crystal	symmetry	functional	result
MoNb2Rh	P4/mmm, tetragonal	DFT (r2SCAN)	modulus of rigidity 79.4 GPa; Young modulus 214 GPa; transverse contraction ratio 0.35; mass per unit volume 9.80 g cm⁻³; bulk modulus under hydrostatic loading 230 GPa; universal anisotropy index A^U 0.14
Bi3In4Sb	P-43m, cubic	r2SCAN+rVV10	modulus of rigidity 18 GPa; Young modulus 47 GPa
AlLaZn	Pnma, orthorhombic	DFT (r2SCAN)	modulus of rigidity 41.4 GPa; Young modulus 99.3 GPa; transverse contraction ratio 0.20; mass per unit volume 5.57 g cm⁻³; bulk modulus under hydrostatic loading 53.9 GPa; universal anisotropy index A^U 0.61
Ca2HfSnN4	C2/m	r2SCAN+rVV10	modulus of rigidity 118 GPa; Young modulus 288 GPa